Formula & Symmetry & Method & Reflectance trough wavelength [nm] & R at the reflectance dip [%] \\
\hline
AlMn$_{3}$Ni$_{4}$ & I4/mmm, #139 & r2SCAN meta-GGA & 420 & 39 \\
SrZnSi & P63/mmc & r2SCAN meta-GGA & 410 & 32 \\
As$_{2}$Pd$_{7}$Te & I4/mmm, #139 & r2SCAN meta-GGA & 470 & 41 \\
F$_{5}$Na$_{2}$Zn & Immm, #71 & r2SCAN meta-GGA & 560 & 3 \\
Ag$_{2}$F$_{6}$Y & Immm, #71 & r2SCAN meta-GGA & 670 & 4 \\
ScAgZn4 & P6/mmm & r2SCAN meta-GGA & 500 & 49 \\
RhSr$_{2}$Zn$_{2}$ & C2/m, #12 & r2SCAN meta-GGA & 700 & 52 \\
CoIrTi$_{2}$Y & I4mm, #107 & r2SCAN meta-GGA & 410 & 47 \\